DFT results

r2SCAN+U shifted to the HSE06 gap run on triclinic Mn23FeO32 (P-1, #2) finished: calculated E_onset − E_g = 0.10 eV, photon energy hν at the 10 per micron onset of direct absorption = 3.35 eV, linear absorption coefficient (direct transitions, 589 nm) = 0.00 per μm, ideal solar cell efficiency for a 0.5 μm thick absorber with direct absorption only = 9.1 %
r2SCAN shifted to the HSE06 gap run on trigonal silver aluminum selenide (AgAlSe2) (P3m1, #156) finished: calculated E_onset − E_g = 0.19 eV, photon energy hν at the 10 per micron onset of direct absorption = 2.90 eV, linear absorption coefficient (direct transitions, 589 nm) = 1.4 per μm, ideal solar cell efficiency for a 0.5 μm thick absorber with direct absorption only = 18.7 %
r2SCAN+rVV10 shifted to the HSE06 gap run on monoclinic Tl2HgSnCl4 (C2/m, #12) finished: calculated E_onset − E_g = 0.49 eV, photon energy hν at the 10 per micron onset of direct absorption = 3.51 eV, linear absorption coefficient (direct transitions, 589 nm) = 0.00 per μm, ideal solar cell efficiency for a 0.5 μm thick absorber with direct absorption only = 8.3 %
r2SCAN+rVV10 shifted to the HSE06 gap run on AcPuN2I (P21/m) finished: calculated E_onset − E_g = 0.01 eV, photon energy hν at the 10 per micron onset of direct absorption = 2.21 eV, linear absorption coefficient (direct transitions, 589 nm) = 9.1 per μm, ideal solar cell efficiency for a 0.5 μm thick absorber with direct absorption only = 25.1 %
r2SCAN shifted to the HSE06 gap with spin–orbit coupling run on orthorhombic Sr2Pb (Pnma, #62) finished: calculated E_onset − E_g = 0.37 eV, photon energy hν at the 10 per micron onset of direct absorption = 1.03 eV, linear absorption coefficient (direct transitions, 589 nm) = 58 per μm, ideal solar cell efficiency for a 0.5 μm thick absorber with direct absorption only = 0.3 %
r2SCAN+rVV10 shifted to the HSE06 gap run on trigonal W3Se2S4 (P3m1, #156) finished: calculated E_onset − E_g = 0.68 eV, photon energy hν at the 10 per micron onset of direct absorption = 2.35 eV, linear absorption coefficient (direct transitions, 589 nm) = 4.4 per μm, ideal solar cell efficiency for a 0.5 μm thick absorber with direct absorption only = 13.9 %
r2SCAN+rVV10 shifted to the HSE06 gap run on trigonal BaMg5Bi4 (P-3m1, #164) finished: calculated E_onset − E_g = 0.29 eV, photon energy hν at the 10 per micron onset of direct absorption = 1.71 eV, linear absorption coefficient (direct transitions, 589 nm) = 18 per μm, ideal solar cell efficiency for a 0.5 μm thick absorber with direct absorption only = 15.2 %
r2SCAN+U shifted to the HSE06 gap run on Li2Fe2Mo3O12 (Pbcn) finished: calculated E_onset − E_g = 0.04 eV, photon energy hν at the 10 per micron onset of direct absorption = 4.33 eV, linear absorption coefficient (direct transitions, 589 nm) = 0.00 per μm, ideal solar cell efficiency for a 0.5 μm thick absorber with direct absorption only = 7.2 %
r2SCAN+rVV10 shifted to the HSE06 gap run on Rb3USb3Se8 (R-3m) finished: calculated E_onset − E_g = 0.77 eV, photon energy hν at the 10 per micron onset of direct absorption = 2.90 eV, linear absorption coefficient (direct transitions, 589 nm) = 0.33 per μm, ideal solar cell efficiency for a 0.5 μm thick absorber with direct absorption only = 12.7 %
r2SCAN+rVV10 shifted to the HSE06 gap run on monoclinic Pa2TeCl8 (C2/m, #12) finished: calculated E_onset − E_g = 0.03 eV, photon energy hν at the 10 per micron onset of direct absorption = 2.12 eV, ideal solar cell efficiency for a 0.5 μm thick absorber with direct absorption only = 20.5 %
r2SCAN+rVV10 shifted to the HSE06 gap run on monoclinic TlCrP2Se7 (C2, #5) finished: calculated E_onset − E_g = 0.09 eV, photon energy hν at the 10 per micron onset of direct absorption = 2.50 eV, linear absorption coefficient (direct transitions, 589 nm) = 0.00 per μm, ideal solar cell efficiency for a 0.5 μm thick absorber with direct absorption only = 17.0 %
r2SCAN shifted to the HSE06 gap run on monoclinic FeOSe (P2_1/c, #14) finished: calculated E_onset − E_g = 0.06 eV, photon energy hν at the 10 per micron onset of direct absorption = 1.42 eV, linear absorption coefficient (direct transitions, 589 nm) = 39 per μm, ideal solar cell efficiency for a 0.5 μm thick absorber with direct absorption only = 31.1 %
r2SCAN+rVV10 shifted to the HSE06 gap run on Y2OI3 (C2/m) finished: calculated E_onset − E_g = 0.50 eV, photon energy hν at the 10 per micron onset of direct absorption = 1.58 eV, linear absorption coefficient (direct transitions, 589 nm) = 1.0 per μm, ideal solar cell efficiency for a 0.5 μm thick absorber with direct absorption only = 15.3 %
r2SCAN+rVV10 shifted to the HSE06 gap run on tetragonal K4PoSe (P4/mmm, #123) finished: calculated E_onset − E_g = 0.16 eV, photon energy hν at the 10 per micron onset of direct absorption = 3.44 eV, linear absorption coefficient (direct transitions, 589 nm) = 0.00 per μm, ideal solar cell efficiency for a 0.5 μm thick absorber with direct absorption only = 10.8 %
r2SCAN shifted to the HSE06 gap run on skutterudite Sn3Ir2S3 (R-3, #148) finished: calculated E_onset − E_g = 0.15 eV, photon energy hν at the 10 per micron onset of direct absorption = 2.22 eV, linear absorption coefficient (direct transitions, 589 nm) = 5.8 per μm, ideal solar cell efficiency for a 0.5 μm thick absorber with direct absorption only = 28.2 %
r2SCAN shifted to the HSE06 gap run on monoclinic Sr7Pd4O15 (Pc, #7) finished: calculated E_onset − E_g = 0.07 eV, photon energy hν at the 10 per micron onset of direct absorption = 3.04 eV, linear absorption coefficient (direct transitions, 589 nm) = 0.00 per μm, ideal solar cell efficiency for a 0.5 μm thick absorber with direct absorption only = 8.0 %
r2SCAN shifted to the HSE06 gap run on K5IrO6 (C2/m) finished: calculated E_onset − E_g = 0.02 eV, photon energy hν at the 10 per micron onset of direct absorption = 1.39 eV, linear absorption coefficient (direct transitions, 589 nm) = 0.18 per μm, ideal solar cell efficiency for a 0.5 μm thick absorber with direct absorption only = 24.7 %
r2SCAN+U shifted to the HSE06 gap run on triclinic MgMn5Ti(PO4)6 (P1, #1) finished: calculated E_onset − E_g = 0.08 eV, linear absorption coefficient (direct transitions, 589 nm) = 0.00 per μm, ideal solar cell efficiency for a 0.5 μm thick absorber with direct absorption only = 13.9 %
r2SCAN+rVV10 shifted to the HSE06 gap run on Cs3Al2P3 (P21/m) finished: calculated E_onset − E_g = 0.32 eV, photon energy hν at the 10 per micron onset of direct absorption = 3.03 eV, linear absorption coefficient (direct transitions, 589 nm) = 0.73 per μm, ideal solar cell efficiency for a 0.5 μm thick absorber with direct absorption only = 17.5 %
r2SCAN shifted to the HSE06 gap run on LiTlZnSe2 (C2/m) finished: calculated E_onset − E_g = 0.32 eV, photon energy hν at the 10 per micron onset of direct absorption = 3.04 eV, linear absorption coefficient (direct transitions, 589 nm) = 0.00 per μm, ideal solar cell efficiency for a 0.5 μm thick absorber with direct absorption only = 12.8 %
r2SCAN+rVV10 shifted to the HSE06 gap run on NaIBr (C2/m) finished: calculated E_onset − E_g = 0.96 eV, photon energy hν at the 10 per micron onset of direct absorption = 3.48 eV, linear absorption coefficient (direct transitions, 589 nm) = 0.00 per μm, ideal solar cell efficiency for a 0.5 μm thick absorber with direct absorption only = 2.9 %
r2SCAN+rVV10 shifted to the HSE06 gap run on trigonal Cs2LiRhI6 (P-3m1, #164) finished: calculated E_onset − E_g = 0.33 eV, photon energy hν at the 10 per micron onset of direct absorption = 2.55 eV, linear absorption coefficient (direct transitions, 589 nm) = 0.00 per μm, ideal solar cell efficiency for a 0.5 μm thick absorber with direct absorption only = 13.4 %
r2SCAN+U shifted to the HSE06 gap run on monoclinic Ba5Co5O13F (Cc, #9) finished: calculated E_onset − E_g = 0.30 eV, photon energy hν at the 10 per micron onset of direct absorption = 2.88 eV, linear absorption coefficient (direct transitions, 589 nm) = 0.077 per μm, ideal solar cell efficiency for a 0.5 μm thick absorber with direct absorption only = 14.9 %
r2SCAN+rVV10 shifted to the HSE06 gap run on monoclinic Ba2Cu2Te2S (C2/m, #12) finished: calculated E_onset − E_g = 0.18 eV, photon energy hν at the 10 per micron onset of direct absorption = 2.87 eV, linear absorption coefficient (direct transitions, 589 nm) = 3.8 per μm, ideal solar cell efficiency for a 0.5 μm thick absorber with direct absorption only = 23.5 %
r2SCAN+rVV10 shifted to the HSE06 gap run on Rb2FeSe2 (Ibam) finished: calculated E_onset − E_g = 0.05 eV, photon energy hν at the 10 per micron onset of direct absorption = 2.89 eV, linear absorption coefficient (direct transitions, 589 nm) = 0.00 per μm, ideal solar cell efficiency for a 0.5 μm thick absorber with direct absorption only = 5.4 %
r2SCAN shifted to the HSE06 gap run on monoclinic NaCuRe2O8 (C2/m, #12) finished: calculated E_onset − E_g = 0.06 eV, photon energy hν at the 10 per micron onset of direct absorption = 2.48 eV, linear absorption coefficient (direct transitions, 589 nm) = 0.00 per μm, ideal solar cell efficiency for a 0.5 μm thick absorber with direct absorption only = 17.9 %
r2SCAN+rVV10 shifted to the HSE06 gap run on trigonal CsErTa6Cl18 (P-31c, #163) (remark: 4f levels left out) finished: calculated E_onset − E_g = 0.05 eV, photon energy hν at the 10 per micron onset of direct absorption = 1.89 eV, linear absorption coefficient (direct transitions, 589 nm) = 33 per μm, ideal solar cell efficiency for a 0.5 μm thick absorber with direct absorption only = 17.9 %
r2SCAN+rVV10 shifted to the HSE06 gap run on orthorhombic Pb4PoS3 (Amm2, #38) finished: calculated E_onset − E_g = 0.37 eV, photon energy hν at the 10 per micron onset of direct absorption = 1.77 eV, linear absorption coefficient (direct transitions, 589 nm) = 26 per μm, ideal solar cell efficiency for a 0.5 μm thick absorber with direct absorption only = 18.1 %
r2SCAN+U+rVV10 shifted to the HSE06 gap run on monoclinic V2AtBr5 (C2, #5) finished: calculated E_onset − E_g = 0.05 eV, photon energy hν at the 10 per micron onset of direct absorption = 2.04 eV, linear absorption coefficient (direct transitions, 589 nm) = 12 per μm, ideal solar cell efficiency for a 0.5 μm thick absorber with direct absorption only = 22.1 %
r2SCAN+rVV10 shifted to the HSE06 gap run on rhombohedral Tl4YNp3Se8 (R-3m, #166) finished: calculated E_onset − E_g = 0.12 eV, photon energy hν at the 10 per micron onset of direct absorption = 2.16 eV, linear absorption coefficient (direct transitions, 589 nm) = 5.1 per μm, ideal solar cell efficiency for a 0.5 μm thick absorber with direct absorption only = 24.3 %
r2SCAN+rVV10 shifted to the HSE06 gap run on orthorhombic CsNa2Sn2Cl7 (Imm2, #44) finished: calculated E_onset − E_g = 0.00 eV, photon energy hν at the 10 per micron onset of direct absorption = 2.92 eV, linear absorption coefficient (direct transitions, 589 nm) = 0.00 per μm, ideal solar cell efficiency for a 0.5 μm thick absorber with direct absorption only = 17.3 %
r2SCAN+U shifted to the HSE06 gap run on Tl3CdFe2F9 (C2) finished: calculated E_onset − E_g = 2.28 eV, photon energy hν at the 10 per micron onset of direct absorption = 5.14 eV, linear absorption coefficient (direct transitions, 589 nm) = 0.00 per μm, ideal solar cell efficiency for a 0.5 μm thick absorber with direct absorption only = 0.5 %